Computed values

Task: estimate the r2SCAN result for NiPt5In2 (space group I4/mmm, no. 139).
Answer: maximum atomic magnetic moment μ_max 0.85 μ_B, magnetization 0.12 T, magnitude of the spin polarisation of the Fermi-level density of states 35 % and E(lowest non-FM order) − E(FM) 21 meV per magnetic atom

Task: estimate the r²SCAN+U result for BaSr3Co4O12 (space group P1, no. 1).
Answer: elastic constant C45 0.1 GPa, elastic constant C46 -1.0 GPa and elastic constant C56 0.6 GPa

Task: estimate the r²SCAN+rVV10 result for Ba2Sr2Bi2O (space group I4/mmm).
Answer: energy above the convex hull 0.0 meV atom⁻¹, cohesive energy per atom 4.11 eV atom⁻¹, mass per unit volume 6.22 g/cm^3 and spin-orbit-corrected formation energy per atom -1.767 eV atom⁻¹

Q: What does r2SCAN give for MgZnO2 (space group I-42d) (remark: signs depend on the cell's orientation)?
A: The second-order NLO tensor element d14 is -3.01 pm/V.

Task: estimate the r2SCAN result for Y2TiRh4P3 (space group P-4m2).
Answer: EFG V_zz (Y) -2.52 ×10²¹ V/m², Y-site field-gradient asymmetry parameter 0.47, EFG V_zz (Ti) 0.77 ×10²¹ V/m², Ti-site field-gradient asymmetry parameter 0.00, magnitude of C_Q(Ti) 4.59 MHz and highest Ti NQR frequency 0.983 MHz

Q: What does r²SCAN+rVV10 give for a potassium tetrachloroplatinate (111) [P4/mmm]/potassium tetrachloropalladate(II) (111) [P4/mmm] junction?
A: The interface separation energy is 0.458 J/m², the shortest distance across the interface is 3.18 angstrom and the interfacial dipole energy is -0.142 eV.

Q: What does r2SCAN give for Y2NiPd3Ge4 (space group P-4m2, no. 115)?
A: The optical absorption per unit volume of a small spherical particle in water between 400 and 700 nm is 24 μm²/μm³ and the optical absorption per unit volume of a small spherical particle in water between 700 and 1350 nm is 5.7 μm²/μm³.

Task: estimate the r²SCAN+D3(BJ) result for BaCuBiS3 (space group P21/m).
Answer: calculated lowest direct band-gap energy E_dir 1.167 eV

Task: estimate the HSE06 result for Rb2LiAlF6 (space group Fm-3m).
Answer: calculated smallest valence-to-conduction band separation at the same k-point 9.95 eV and calculated electronic band gap E_g with SOC included 9.93 eV

Q: What does r²SCAN+U give for Rb2NiF4 (space group I4/mmm)?
A: The bulk modulus K is 48 GPa.

Task: estimate the r2SCAN result for MnAu2Zn3 (space group Cmmm, no. 65).
Answer: bulk modulus K 120 GPa

Q: What does r2SCAN give for Sc2NiIr (space group P4/mmm)?
A: The imaginary part of the dielectric constant due to interband transitions at 3 eV is 8.0 and the imaginary part of the dielectric constant due to interband transitions at 5 eV is 12.

Task: estimate the r2SCAN result for Y3MnAu5 (space group R-3, no. 148).
Answer: DOS near E_F (about ±0.4 eV) 0.552 states/eV per atom, spin polarisation near the Fermi level -3.61 % and largest local spin magnetic moment μ_spin 4.311 μ_B

Q: What does r2SCAN give for Ta3Mo (space group P4/nmm, no. 129)?
A: The ⟨V_Bader⟩(Ta) is 17.1 Å³ and the ⟨V_Bader⟩(Mo) is 17.9 Å³.

Task: estimate the r²SCAN+U result for NiNb2O6 (space group P1, no. 1).
Answer: shear modulus 75.4 GPa, modulus of elasticity 196 GPa, lateral contraction ratio ν 0.30, mass per unit volume 5.53 g/cm^3, modulus of hydrostatic compression 159 GPa and A^U 0.84

Task: estimate the r2SCAN result for Sc2Pt2Ga3Al (space group Cm, no. 8).
Answer: hyperbolic window width 0.00 eV and mean imaginary part of the interband dielectric function from 800 to 2500 nm 27